Simulation summary

## tetragonal GeS2 (P42/nmc), S(Ge) defect
r²SCAN+rVV10 with HSE06 band edges results
transition level above valence band (+2/+1): 0.04 eV
transition level below conduction band (+2/+1): 2.22 eV
transition level above valence band (+1/0): 0.73 eV
transition level below conduction band (+1/0): 1.54 eV
transition level above valence band (0/-1): 1.30 eV
transition level below conduction band (0/-1): 0.96 eV

## rhombohedral Ac6WO12 (R-3)
r2SCAN results
volume: 17.6 Å³ per atom

## IrRuPt2O8 (Immm)
r2SCAN results
remark: doubtful: the cell and its end members may not have kept one structure
energy of mixing from RuPtO4 and IrPtO4 in the Cmmm structure: -18.83 meV/atom

## tetragonal WFe2Ni (I-4m2)
r2SCAN results
mean Bader charge (W): 0.47 e
mean Bader charge (Fe): 0.00 e
mean Bader charge (Ni): -0.47 e

## tetragonal Cs2CuGaAs2 (P42/m)
r²SCAN+rVV10 results
shear modulus: 8 GPa
Young's modulus: 21 GPa

## InAl2BAs4 (Amm2)
PET-MAD-S 1.6 (machine-learned potential) results
shear modulus (Hill average): 42.79 GPa
Young's modulus (Hill average): 106.8 GPa
Poisson's ratio (Hill average): 0.248
Vickers hardness (empirical estimate): 6.462 GPa
longitudinal speed of sound in a polycrystal: 5.290 km/s
transverse speed of sound in a polycrystal: 3.061 km/s

## rhombohedral ordered Cs2K0.5Li0.5FeF6 (R-3m)
r²SCAN+U results
energy above hull: 0.0 meV/atom
density: 4.25 g/cm³

## orthorhombic Cu3SeS2 (Cmc21)
r2SCAN results
density: 5.10 g/cm³
energy above competing phases: 35 meV/atom
cohesive energy: 3.58 eV/atom
states at Fermi level: 0.79 per eV per atom

## film of LiI(100) on PbS(100)
r²SCAN+rVV10 with HSE06 band edges results
valence offset (film less substrate): -0.873 eV
conduction offset (film less substrate): 3.65 eV

## monoclinic Pd2Zn5 (C2/c)
r2SCAN results
unscreened plasma energy of free electrons: 6.63 eV
least unscreened plasma energy over polarisations: 5.92 eV
lowest plasmon: 11.39 eV
plasmonic quality −ε1/ε2 at 633 nm: 1.3
sunlight absorbed by an opaque piece: 26 %
daylight through a 10 nm film: 37 %

## SnTeS4 (P2/m)
r²SCAN+D3(BJ) results
energy of formation: -0.26 eV per atom

## cubic V6CrRu (Pm-3)
r2SCAN results
states at the Fermi level per eV per atom of its element (V 3d): 0.81
states at the Fermi level per eV per atom of its element (Cr 3d): 0.86
states at the Fermi level per eV per atom of its element (Ru 4d): 0.30

## monoclinic Rb2ThI4Br2 (C2/m)
r²SCAN+rVV10 shifted to the HSE06 gap results
refractive index at 589 nm (nearly perpendicular to the bc plane): 1.95
refractive index at 589 nm (along b): 2.02
refractive index at 589 nm (at 8° from c): 2.02

## orthorhombic Ca3Mg3In8 (Immm)
r2SCAN results
nearest neighbours (In–In): 2.86 Å
nearest neighbours (Mg–In): 2.95 Å
nearest neighbours (Ca–In): 3.40 Å

## monolayer PbI2 on Os(0001)
r²SCAN+rVV10 results
remark: the sheet didn't stay whole
unrelaxed work of separation: 1.165 J/m²
spacing: 2.667 Å
work function of the contact: 5.431 eV
change of vacuum level on adding the sheet: -1.099 eV

## monoclinic KLiPuO3 (P21/m)
r²SCAN+U results
volume: 16.0 Å³ per atom

## Tl2ZrF6 (P-3m1), (10-10) surface, 15.8 Å film
PBEsol results
surface ionization energy: 7.19 eV

## rhombohedral ordered Mg0.2Hg0.6Zn0.2Te (R3m), 1.5 GPa
PET-OMat-S (machine-learned potential) results
remark: without LO-TO splitting
top optical phonon: 266 cm⁻¹

## orthorhombic PbIBr (Pnma)
r²SCAN+rVV10 results
rms displacement at 298 K (Pb, a): 0.164 Å
rms displacement at 298 K (Pb, b): 0.161 Å
rms displacement at 298 K (Pb, c): 0.179 Å
rms displacement at 298 K (I, a): 0.145 Å
rms displacement at 298 K (I, b): 0.137 Å
rms displacement at 298 K (I, c): 0.144 Å

## orthorhombic La4Rh3Ge (Pmm2)
r2SCAN results
reflectance (450 nm): 52 %
reflectance (550 nm): 54 %
reflectance (633 nm): 55 %
reflectance (650 nm): 54 %

## orthorhombic BaTi2O5 (Pnma), Ba(i) defect
r²SCAN with HSE06 band edges results
remark: further charges may be stable
zero phonon line (hole capture at charge +1): 3.74 eV
relaxation energy (hole capture at charge +1): 0.81 eV
mean phonon energy (hole capture at charge +1): 79 meV
classical barrier to nonradiative capture (hole capture at charge +1): 2.65 eV
emission peak if radiative (hole capture at charge +1): 2.93 eV
emission width at 300 K (hole capture at charge +1): 0.62 eV

## triclinic C20H20N4O6S2 (P-1)
r²SCAN+rVV10 results
energy above hull: 185 meV/atom
cohesive energy: 4.96 eV/atom
density: 1.66 g/cm³

## monoclinic Y2Ti2O7 (C2/m), hole transport
r²SCAN + SOC results
Seebeck coefficient at 300 K (doping 1e+18 per cm³): 627 μV/K
Seebeck coefficient at 300 K (doping 1e+19 per cm³): 430 μV/K
Seebeck coefficient at 300 K (doping 1e+20 per cm³): 242 μV/K
Seebeck coefficient at 300 K (doping 1e+21 per cm³): 120 μV/K

## monoclinic Na3Tm2YO6 (C2/m)
r2SCAN results
remark: 4f levels left out
calculated least direct gap: 5.07 eV